When IrSi3P3 in P21, monoclinic is calculated with r2SCAN meta-GGA, the non-polar reference's energy above the crystal is 491 meV/atom.

We ran r2SCAN meta-GGA on PrSiP3 in Pna21, orthorhombic and found that its non-polar reference's energy above the crystal is 130 meV/atom.

We ran r2SCAN meta-GGA on wurtz-stannite Cu2HgSiSe4 and found that its non-polar reference's energy above the crystal is 237 meV/atom.